DFT results

Q: What does r2SCAN+U give for CaMnTeO6(0001) (P312, no. 149) (half a plane of Ca termination above 3 O)?
A: The outward shift δz of outer Ca atoms with respect to mid-slab is -0.50 Å.

Q: What does r²SCAN give for Ba2RuO2Se2(001) (C2/m, no. 12) (BaSe termination above O)?
A: The outward shift δz of outer Se atoms with respect to mid-slab is 0.01 Å and the outward shift δz of outer Ba atoms with respect to mid-slab is -0.09 Å.

Q: What does r²SCAN give for Sr2Cu2O5(010) (Pbam, no. 55) (O termination above Sr)?
A: The outward shift δz of outer O atoms with respect to mid-slab is -0.35 Å.

Task: estimate the r2SCAN+U result for melilite-type Sr2CoGe2O7(100) (O termination above Sr).
Answer: outward shift δz of outer O atoms with respect to mid-slab -0.31 Å

Q: What does r²SCAN give for the (103) surface of Y3Co4B4N3 (I4/mmm) (ending in half a plane of Y over Y and Co)?
A: The outward shift δz of outer Y atoms with respect to mid-slab is -0.16 Å.

Q: What does r2SCAN+rVV10 give for copper(II) thiocyanate(101) (P-1, no. 2) (CuS2C2N2 termination above CuS2C2N2)?
A: The outward shift δz of outer S atoms with respect to mid-slab is 0.03 Å, the outward shift δz of outer C atoms with respect to mid-slab is 0.01 Å, the outward shift δz of outer N atoms with respect to mid-slab is 0.00 Å and the outward shift δz of outer Cu atoms with respect to mid-slab is -0.11 Å.

Q: What does r2SCAN+rVV10 give for C15H15Cl5Cu5N3S3(010) (Cm, no. 8) (H termination above H, CN, C2H2 and Cl)?
A: The outward shift δz of outer H atoms with respect to mid-slab is -0.18 Å.

Task: estimate the r2SCAN+U result for a (001)-oriented surface of CaZnFe(AsO4)2(O2) (P-1, no. 2) (half a plane of CaO2 termination above As).
Answer: outward shift δz of outer Ca atoms with respect to mid-slab -0.38 Å

Q: What does r2SCAN+rVV10 give for Cd2Sn2As3P(100) (C2, no. 5) (half a plane of As termination above CdSn)?
A: The outward shift δz of outer As atoms with respect to mid-slab is 0.10 Å.

Task: estimate the r²SCAN result for BeCdGe2As4(100) (I-4, no. 82) (half a plane of As termination above As).
Answer: outward shift δz of outer As atoms with respect to mid-slab -0.09 Å

Q: What does r²SCAN give for a (110)-oriented surface of NaNpO2(CO3) (Pmn21, no. 31) (O termination above half a plane of Np2O4, C, O and O)?
A: The outward shift δz of outer O atoms with respect to mid-slab is -0.02 Å.

Task: estimate the r²SCAN result for sodium chromate(001) (Cmcm, no. 63) (half a plane of Na termination above O).
Answer: outward shift δz of outer Na atoms with respect to mid-slab -0.30 Å

Task: estimate the r2SCAN+rVV10 result for the (010) surface of Ba3Al2Se6 (C2/c) (ending in Ba over 2 Se).
Answer: outward shift δz of outer Ba atoms with respect to mid-slab -0.48 Å

Q: What does r2SCAN+rVV10 give for olivine-type Ca2SiSe4(100) (Ca termination above 2 Se)?
A: The outward shift δz of outer Ca atoms with respect to mid-slab is -0.54 Å.

Task: estimate the r2SCAN+rVV10 result for the (110) surface of SrLa3Te4 (Cmmm) (ending in half a plane of SrLa over 2 Te).
Answer: outward shift δz of outer Sr atoms with respect to mid-slab -0.14 Å and outward shift δz of outer La atoms with respect to mid-slab -0.57 Å

Q: What does r²SCAN give for RbCaFe4As4(001) (P4/mmm, no. 123) (half a plane of Rb termination above As)?
A: The outward shift δz of outer Rb atoms with respect to mid-slab is -0.38 Å.

Q: What does r²SCAN give for Li5TaO5(001) (C2/m, no. 12) (half a plane of Li termination above Li and O)?
A: The outward shift δz of outer Li atoms with respect to mid-slab is -0.22 Å.

Task: estimate the r²SCAN result for Sr2RhO3(001) (Immm, no. 71) (O termination above Sr).
Answer: outward shift δz of outer O atoms with respect to mid-slab 0.00 Å

Task: estimate the r²SCAN result for sodium tetrachloropalladate(101) (P4/ncc, no. 130) (Cl termination above Cl).
Answer: outward shift δz of outer Cl atoms with respect to mid-slab -0.32 Å

Q: What does r²SCAN give for Mg2In(10-10) (P-62m, no. 189) (Mg termination above In, Mg and Mg2In)?
A: The outward shift δz of outer Mg atoms with respect to mid-slab is -0.03 Å.

Task: estimate the r²SCAN result for L21 Cu2TiIn(100) (half a plane of Cu termination above TiIn).
Answer: outward shift δz of outer Cu atoms with respect to mid-slab -0.24 Å

Task: estimate the r²SCAN result for the (310) surface of SrCu4Sn2 (I4/mcm) (ending in Cu over Sn).
Answer: outward shift δz of outer Cu atoms with respect to mid-slab -0.25 Å

Q: What does r²SCAN give for the (112) surface of Hf4CuSi4 (C2/m) (ending in Si over HfSi)?
A: The outward shift δz of outer Si atoms with respect to mid-slab is 0.07 Å.

Task: estimate the r²SCAN result for the (111) surface of ZnIr2S4 (Fd-3m) (ending in half a plane of Ir over Zn).
Answer: outward shift δz of outer Ir atoms with respect to mid-slab -0.19 Å

Task: estimate the r²SCAN result for hexagonal Laves phase MgCo2(10-10) (Mg2Co termination above 2 Co).
Answer: outward shift δz of outer Mg atoms with respect to mid-slab 0.01 Å and outward shift δz of outer Co atoms with respect to mid-slab -0.15 Å

Q: What does r²SCAN give for the (001) surface of NiPdGe (P4/nmm) (ending in Pd over Ge)?
A: The outward shift δz of outer Pd atoms with respect to mid-slab is -0.20 Å.

Q: What does r2SCAN+rVV10 give for K2GeAs2(110) (Ibam, no. 72) (K termination above As)?
A: The outward shift δz of outer K atoms with respect to mid-slab is -0.14 Å.

Q: What does r2SCAN+rVV10 give for La3CBi(001) (Pnma, no. 62) (La termination above Bi)?
A: The outward shift δz of outer La atoms with respect to mid-slab is -0.03 Å.

Task: estimate the r²SCAN result for CaY2O4(001) (Pnma, no. 62) (O termination above O and Ca).
Answer: outward shift δz of outer O atoms with respect to mid-slab -0.15 Å

Task: estimate the r²SCAN result for CuAlSeS(010) (Cc, no. 9) (Cu termination above AlSeS).
Answer: outward shift δz of outer Cu atoms with respect to mid-slab -0.64 Å

Q: What does r²SCAN give for YTaN2(100) (Pnma, no. 62) (YTa termination above N)?
A: The outward shift δz of outer Y atoms with respect to mid-slab is -0.10 Å and the outward shift δz of outer Ta atoms with respect to mid-slab is -0.24 Å.

Task: estimate the r²SCAN result for Sc2NiCuGa4(100) (Amm2, no. 38) (half a plane of ScCu termination above Ga).
Answer: outward shift δz of outer Sc atoms with respect to mid-slab -0.39 Å and outward shift δz of outer Cu atoms with respect to mid-slab -0.38 Å